* ZrTiTa2Mo6 in Amm2: SCAN (remark: doubtful: it includes the strain energy of another functional's geometry) formation energy -0.03 eV/atom
* Nb₄Ru₅Cu in C2/m: r2SCAN+rVV10 formation energy -0.21 eV/atom
* ordered PbS₀.₅Te₀.₅ in R3m, R3m chemical order, 38% hetero-pairs: hybrid DFT (HSE06) formation energy -0.49 eV/atom
* Hf₂TiHg₃B₄ in P-3m1: DFT (PBEsol) formation energy -0.68 eV/atom
* Pb₂Si₅C in Cmm2: hybrid DFT (HSE06) (remark: doubtful: it includes the strain energy of another functional's geometry) formation energy 0.58 eV/atom
* TiNiBi in Pmma: r2SCAN+rVV10 formation energy -0.28 eV/atom
* La₅Rh₂O₁₂ in C2/m: DFT (r2SCAN) formation energy -2.79 eV/atom
* CuAl₂Se₃I in Cm: DFT (PBEsol) formation energy -0.68 eV/atom
* MnSnTeO6 in P321: r2SCAN+U formation energy -1.69 eV/atom
* TlIn3F4 in I4mm: r2SCAN+rVV10 formation energy -1.84 eV/atom
* SrYAgTe₃ in Cmcm: r2SCAN+SOC formation energy -1.42 eV/atom
* TaNb₂Ge₆ in C222: PET-OMat-S (machine-learned potential) formation energy -0.31 eV/atom
* YMgCu₂ in P6₃/mmc: DFT (r2SCAN) formation energy -0.20 eV/atom
* Ti₂Ag₂ZnF₁₄ in C2/m: mBEEF (remark: doubtful: it includes the strain energy of another functional's geometry) formation energy -2.68 eV/atom
* Al₆N₃As₂Sb in Cm: PET-MAD-S 1.6 (machine-learned potential) formation energy -0.66 eV/atom
* Th₄Ge₃N₂ in C2/m: DFT (r2SCAN) formation energy -1.24 eV/atom
* Li2FeO3 in C2: r2SCAN+U formation energy -1.86 eV/atom
* YMnS₃ in Pnma: DFT (r2SCAN) formation energy -1.58 eV/atom
* Zr3TiP2Se4 in Pm: MACE-MPA-0 (machine-learned potential) (remark: doubtful: it includes the strain energy of another functional's geometry) formation energy -1.31 eV/atom
* Li₇NbO₆ in R3: r2SCAN+rVV10 formation energy -2.35 eV/atom
* Fe₅Ni₇ in C2/m: DFT (r2SCAN) formation energy -0.07 eV/atom
* ordered CrAl₀.₅In₀.₅Se₃ in Cm, in the ferromagnetic phase: rev-vdW-DF2 formation energy -0.55 eV/atom
* SrAs₂O₆ in P6₃/mcm: DFT (r2SCAN) formation energy -1.93 eV/atom
* TlNiAu₂O₆ in C2/c: r2SCAN+U formation energy -0.57 eV/atom